Calculated properties

CoPtCu2 (P4mm) by MACE-MPA-0 (machine-learned potential) -> volume of the unit cell (4 atoms) 51.35 Å³, volume per atom 12.84 Å³
orthorhombic BaBr2 by optB86b-vdW -> volume of the unit cell (12 atoms) 400.9 Å³
ZrMoS4 (P-6m2) by PBE+D3(BJ) -> volume of the unit cell 115.6 Å³, number of atoms in the cell 6, volume per atom 19.26 Å³
β-quartz GeO2 by SevenNet-l3i5+D3(BJ) (machine-learned potential) -> volume of the unit cell 148.9 Å³, number of formula units Z 3, volume per atom 16.55 Å³
NiAl2 (I4/mmm) by DFT (r2SCAN) -> volume of the unit cell (Z = 4) 178.7 Å³
V2NiSb2 (P-6m2) by r2SCAN+rVV10 -> volume of the unit cell (Z = 1) 88.20 Å³
Y2ZnGa (P4/mmm) by DFT (PBEsol) -> volume of the unit cell (Z = 1) 87.52 Å³, volume per atom 21.88 Å³
alpha-ThSi2 by DFT (r2SCAN) -> volume of the unit cell (Z = 4) 246.2 Å³